We ran r2SCAN meta-GGA on La2AgSi3 in Fmmm and found that its free-carrier plasma frequency is 2.32 eV, its rms electron group velocity at E_F is 4.29 ×10⁵ m/s, its product of electrical resistivity ρ and carrier mean free path λ is 41.5 ×10⁻¹⁶ Ω m², its ħω_p,min is 2.19 eV, its maximum plasma energy ħω_p is 2.49 eV and its figure of merit ρλ along the optimal transport axis is 37.2 ×10⁻¹⁶ Ω m².
When Cu4GaP10 in R3m is calculated with r2SCAN meta-GGA, the elastic constant C11 is 151 GPa, the elastic constant C12 is 57.7 GPa, the elastic constant C13 is 45.9 GPa, the elastic constant C33 is 187 GPa, the elastic constant C44 is 35.8 GPa and the elastic constant C14 is 8.2 GPa.
We ran DFT (PBEsol) on CaMg2CdO4 in Cmmm (-3% equibiaxial strain in (001)) and found that its calculated minimum direct band gap is 3.027 eV.
We ran rVV10 on C8H5BrN2O6 in P-1 and found that its formation enthalpy is -0.28 eV atom⁻¹.
When the hexagonal BN (0001)/orthorhombic YCuS2 (100) heterojunction is calculated with r²SCAN+rVV10 with HSE06 band edges, the valence band lineup (film measured from the substrate) is -0.58 eV and the conduction band lineup (film measured from the substrate) is 2.28 eV.
We ran r²SCAN+rVV10 on CsTmMgS3 in Cmcm (remark: 4f levels left out) and found that its E_hull is 37 meV atom⁻¹ and its D_calc is 4.29 g/cm^3.
We ran r2SCAN meta-GGA on the 99Ru Mössbauer spectrum of Hf4RuRh3 in P4/mmm and found that its δ(Ru) relative to metallic Ru is -0.11 mm/s, its Ru quadrupole coupling constant is 0.02 mm/s, its ruthenium electric field gradient (V_zz) is 0.27 ×10²¹ V/m² and its η_Q(Ru) is 0.00.
When UGeMoO6 in P4_2nm is calculated with r²SCAN+U, the calculated electronic band gap is 1.91 eV.